Q: What does r2SCAN+U give for CaYTi2O6 [P21]?
A: The formation energy from the elements is -3.53 eV atom⁻¹.

Q: What does r2SCAN+rVV10 shifted to the HSE06 gap give for Fr₂NaTlCl₆ [Fm3̄m, cubic]?
A: The refractive index extrapolated to infinite wavelength is 1.79, the high-frequency dielectric constant is 3.21, the n at 589 nm is 1.84, the constringence is 22, the absorption threshold for vertical transitions at α = 1 μm⁻¹ is 3.38 eV and the calculated onset energy in excess of the band gap Eg is 0.23 eV.

Q: What does PET-OMat-S (machine-learned potential) give for RbLiTeCl₆(112̄0) surface [P312, trigonal] (d_slab = 9.9 Å)?
A: The E_surf is 0.20 J/m^2.

Task: estimate the r²SCAN result for MgHf2Mo [P4/mmm].
Answer: mean net atomic charge of Hf from Bader analysis 0.32 e and mean net atomic charge of Mo from Bader analysis -1.76 e